formula & space group & system & method & result \\
\hline
ilmenite-type zinc metatitanate & - & - & SG4 & lowest q = 0 optical phonon frequency ν_opt (minus sign if imaginary) 138.1 cm⁻¹; orientationally averaged electronic relative permittivity εr,∞ 5.878; n∞ (orientational average) 2.425; birefringence (ne − no) -0.239 \\
CaCo2Si2N & I4/mmm, #139 & - & MACE-MPA-0 (machine-learned potential) & lowest q = 0 optical phonon frequency ν_opt (minus sign if imaginary) 161.3 cm⁻¹ \\
nickel trialuminide & Pmmm, #47 & -0.8% biaxial strain in the (001) plane & EAM (force field) & lowest q = 0 optical phonon frequency ν_opt (minus sign if imaginary) 164.0 cm⁻¹ \\
BeZnGeTe4 & I-4 & - & PET-MAD-S 1.6 (machine-learned potential) & lowest q = 0 optical phonon frequency ν_opt (minus sign if imaginary) 67.15 cm⁻¹ \\